Computed values

PBEsol gives tin germanide (SnGe₂) (Pnnm) a volume of the unit cell (6 atoms) of 141.2 Å³ and a volume per atom of 23.53 Å³.
PBEsol predicts that the Hf-Zr-Al compound Hf₄ZrAl₃ (P6̄m2) has a cell volume (Z = 1) of 155.8 Å³.
r2SCAN+rVV10 predicts that Be₄Sb₂Te₃ (I4₁/amd) has a conventional cell volume of 849.2 Å³, a number of formula units Z of 4 and a volume per atom of 23.59 Å³.
PBEsol gives the Ti-Co-Pt-Ga compound TiCoPtGa (I4̄m2) a unit-cell volume (8 atoms) of 106.8 Å³.
optPBE-vdW gives In2AlSb3 (Cm) a volume of the unit cell of 330.3 Å³ and a number of formula units Z of 2.
r2SCAN predicts that zirconium palladium cobalt silicide (ZrPd₂CoSi₄) (Pm) has a volume of the unit cell (8 atoms) of 119.3 Å³ and a volume per atom of 14.91 Å³.
r2SCAN gives Y2Sc5Ir3 (Cmc21) a volume of the unit cell of 855.2 Å³ and a number of formula units Z of 4.
BEEF-vdW predicts that W2S (P4/nmm) has a volume of the unit cell of 102.2 Å³, a number of formula units Z of 2 and a volume per atom of 17.04 Å³.
r2SCAN gives magnesium cadmium mercury selenide (Mg₂CdHgSe₄) (Cm) a unit cell volume of 442.7 Å³ and a number of formula units Z of 2.
HSE06+D3 predicts that hafnium platinum sulfide (Hf₂PtS₆) (P3̄m1) has a cell volume V (9 atoms) of 192.1 Å³.
optPBE-vdW gives BaIn6Sn2 (P4/mmm) a volume of the conventional unit cell (9 atoms) of 281.6 Å³.
PBEsol gives the Mo-Al compound MoAl₂ (I4/mmm) a conventional cell volume (6 atoms) of 90.60 Å³ and a volume per atom of 15.10 Å³.
r2SCAN+rVV10 predicts that rubidium antimonide (RbSb) (P2₁2₁2₁) has a conventional cell volume (Z = 8) of 669.6 Å³.
r2SCAN predicts that LiSi₃BO₈ (P1) has a conventional cell volume of 147.7 Å³, a number of atoms in the cell of 13 and a volume per atom of 11.36 Å³.
PBEsol gives the Zr-Mn-Zn compound ZrMnZn₄ (F4̄3m) a unit cell volume (24 atoms) of 341.9 Å³.
HSE06 predicts that lithium metaphosphate (P2₁2₁2₁) has a unit cell volume of 255.4 Å³ and a number of formula units Z of 4.